DFT results

At the r²SCAN+rVV10 level, ordered Ag$_2$Te$_{0.5}$Se$_{2.5}$ (P-1) shows a volume of the unit cell of 454.0 Å³, a number of atoms in the cell of 20 and a volume per atom of 22.70 Å³. At the PET-OMAD-S (machine-learned potential) level, WO3 (Pbcm) shows a volume of the unit cell (16 atoms) of 223.0 Å³. At the DFT-HSE06 level, B2 nickel monoaluminide (Pm-3m) shows a volume of the unit cell (Z = 1) of 23.49 Å³. According to rVV10, PbMgSeTe (R3m) has a volume of the unit cell (hexagonal axes, Z = 3) of 401.6 Å³. According to WC, B$_2$CaLaNi$_6$Pt$_2$ (P6/mmm) has a volume of the unit cell (Z = 1) of 159.9 Å³. At the MS2 level, GeRu$_2$Zr (P4/mmm) shows a volume of the unit cell (Z = 1) of 60.25 Å³ and a volume per atom of 15.06 Å³. At the DFT-PBEsol level, CaMoO$_2$S (P4/mmm) shows a volume of the unit cell of 74.34 Å³, a number of atoms in the cell of 5 and a volume per atom of 14.87 Å³. At the DFT-HSE06 level, V3Mo3Sn2 (R32) shows a volume of the unit cell (hexagonal axes, 24 atoms) of 370.3 Å³. At the DFT-PBE level, Pb$_3$STe$_2$ (I4/mmm) shows a volume of the unit cell (12 atoms) of 398.2 Å³ and a volume per atom of 33.18 Å³. At the DFT-PBE level, GeO$_6$Si$_2$ (I2$_1$2$_1$2$_1$) shows a volume of the unit cell of 567.4 Å³ and a number of formula units Z of 4. At the PET-OMat-S (machine-learned potential) level, Ni$_3$Sb (Pm-3m) shows a volume of the unit cell (Z = 1) of 51.54 Å³. According to DFT-r2SCAN, sodium thallide (P4/mmm) has a volume of the unit cell of 54.32 Å³ and a number of atoms in the cell of 2. At the vdW-DF2 level, wurtz-stannite AgCd$_2$GaS$_4$ shows a volume of the unit cell of 417.0 Å³, a number of atoms in the cell of 16 and a volume per atom of 26.06 Å³. According to DFT-r2SCAN, Mn6Co5Zn (Cmmm) has a volume of the unit cell (24 atoms) of 292.8 Å³. At the MACE-MPA-0+D3(BJ) (machine-learned potential) level, SiO2 (P6322) shows a volume of the unit cell of 188.6 Å³ and a number of formula units Z of 4. At the DFT (LDA) level, Hf2TiN (Immm) shows a volume of the unit cell (Z = 2) of 123.8 Å³ and a volume per atom of 15.48 Å³.